Simulation summary

Formula & Space group & Theory & Result \\
\hline
AlBaCeS4 & P21/m & r2SCAN+rVV10 & volume 25.3 Å³ per atom \\
platinum(II) sulfide (PtS) & P42/m & HSE06 hybrid DFT & net moment 0.00 μB per atom \\
La3Si5 & P-62c & r2SCAN meta-GGA & electrons per atom (filled shells, La 5d) 2.2; band centre from the Fermi level (filled shells, La 5d) -2.26 eV; electrons per atom (filled shells, La 4f) 0.2; band centre from the Fermi level (filled shells, La 4f) -1.69 eV; electrons per atom (filled shells, Si 3p) 2.8; band centre from the Fermi level (filled shells, Si 3p) -3.09 eV \\
Li3MnO6Te & C2 & r2SCAN+U & electron density of states mass 23 m_e; effective density of conduction states at 300 K 2.9e+21 per cm³; distance to the next conduction band of its spin 0.87 eV; hole mass 12 m_e; hole density of states mass 15 m_e; effective density of valence states at 300 K 1.5e+21 per cm³ \\